Calculated properties

We ran TM on Sr3VPO8 (R3m) and found that its unit cell volume (hexagonal axes, Z = 3) is 522.1 Å³ and its volume per atom is 13.39 Å³.

When InScO3 (C2/m) is calculated with PET-OMat-S (machine-learned potential), the unit cell volume (20 atoms) is 261.1 Å³.

When ZrMoTe4 (P-6m2) is calculated with r2SCAN+rVV10, the cell volume is 170.2 Å³, the number of atoms in the cell is 6 and the volume per atom is 28.37 Å³.

When GeC (Cm) is calculated with MACE-MPA-0 (machine-learned potential), the cell volume is 208.6 Å³ and the number of formula units Z is 8.

We ran DFT-PBE on RuFe2 (Fmmm) and found that its cell volume V (12 atoms) is 152.5 Å³.

We ran DFT-PBE on Ba3MoB2O9 (P1) and found that its unit cell volume is 256.4 Å³, its number of formula units Z is 1 and its volume per atom is 17.09 Å³.

We ran DFT-PBEsol on ZnMn2Se4 (Fd-3m) and found that its volume of the unit cell (56 atoms) is 1184 Å³ and its volume per atom is 21.15 Å³.

We ran DFT (r2SCAN) on GdRhPb2 (Cmcm) and found that its unit cell volume (16 atoms) is 381.3 Å³ and its volume per atom is 23.83 Å³.

When ordered Hg0.8Cd0.2S (C2) is calculated with DFT (r2SCAN), the volume of the conventional unit cell is 498.2 Å³ and the number of atoms in the cell is 20.

When ordered BaS0.5Te0.5 (R-3m) is calculated with DFT (r2SCAN), the volume of the unit cell (hexagonal axes) is 458.4 Å³, the number of atoms in the cell is 12 and the volume per atom is 38.20 Å³.

We ran DFT-PBEsol on Mg3S2Se (I4/mmm) and found that its cell volume is 219.9 Å³, its number of formula units Z is 2 and its volume per atom is 18.32 Å³.

We ran r2SCAN+rVV10 on Cd4ZnSe5 (R3m) and found that its volume of the conventional unit cell (hexagonal axes, 30 atoms) is 814.8 Å³.

When LaGa2Al4 (Cmmm) is calculated with hybrid DFT (HSE06), the volume of the conventional unit cell is 271.5 Å³, the number of atoms in the cell is 14 and the volume per atom is 19.39 Å³.

When ordered Ge0.75Sn0.25 (P3m1) is calculated with GFN1-xTB (tight binding), the cell volume V is 210.1 Å³, the number of atoms in the cell is 8 and the volume per atom is 26.26 Å³.

We ran DFT (r2SCAN) on CuSnSb (F-43m) and found that its unit cell volume is 276.6 Å³ and its number of formula units Z is 4.

When Cd6SSe2Te3 (P3m1) is calculated with DFT-PBEsol, the volume of the conventional unit cell is 362.9 Å³ and the number of formula units Z is 1.

When C4H10CoKN2O7 (P2/c) is calculated with r2SCAN+U+rVV10, the unit cell volume is 476.5 Å³ and the number of atoms in the cell is 50.

When Pt4AuCu (P4/mmm) is calculated with PET-OMat-S (machine-learned potential), the volume of the conventional unit cell is 92.15 Å³, the number of atoms in the cell is 6 and the volume per atom is 15.36 Å³.

When MnFe5Ga4 (P4/mmm) is calculated with HISS (remark: doubtful: it relaxed to a cell whose proportions differ from the given one's by over 8%), the conventional cell volume (10 atoms) is 142.9 Å³.

When Ta3Nb2VN6 (P-6) is calculated with DFT-PBEsol, the unit-cell volume is 131.5 Å³ and the number of atoms in the cell is 12.

When La4Cr2Os4O19 (I222) is calculated with PBE+U, the unit cell volume (Z = 2) is 747.6 Å³ and the volume per atom is 12.89 Å³.

When ZnMoSe4 (P2/c) is calculated with PET-MAD-S 1.6 (machine-learned potential), the conventional cell volume (12 atoms) is 266.6 Å³.

When M'-type YTaO4 is calculated with DFT-PBEsol, the volume of the unit cell (Z = 2) is 145.3 Å³ and the volume per atom is 12.11 Å³.

When Zn3SeS2 (Pmn21) is calculated with hybrid DFT (HSE06), the unit cell volume (12 atoms) is 251.8 Å³.

When BiGaTeO6 (P312) is calculated with r2SCAN+D3(BJ), the volume of the conventional unit cell (Z = 1) is 114.6 Å³ and the volume per atom is 12.74 Å³.

We ran SevenNet-l3i5 (machine-learned potential) on ordered BaZn1.5Cd0.5O3 (C2) and found that its unit cell volume is 353.9 Å³ and its number of atoms in the cell is 24.

When Al4NPAs2 (P-4m2) is calculated with DFT (r2SCAN), the unit cell volume (Z = 1) is 146.9 Å³ and the volume per atom is 18.36 Å³.

We ran PET-OMat-S (machine-learned potential) on Ti4Fe5Ga (P4/mmm) and found that its volume of the unit cell is 127.0 Å³ and its number of formula units Z is 1.

We ran r2SCAN+rVV10 on AuSb3S (P21/m) and found that its unit-cell volume is 250.0 Å³, its number of atoms in the cell is 10 and its volume per atom is 25.00 Å³.

We ran DFT (r2SCAN) on RbWSbO6 (Ima2) and found that its cell volume (36 atoms) is 545.4 Å³ and its volume per atom is 15.15 Å³.

When YZnSnH (P3m1) is calculated with DFT (r2SCAN), the cell volume (Z = 1) is 71.88 Å³.

When AgSnF6 (P-1) is calculated with r2SCAN+rVV10, the conventional cell volume (8 atoms) is 111.0 Å³.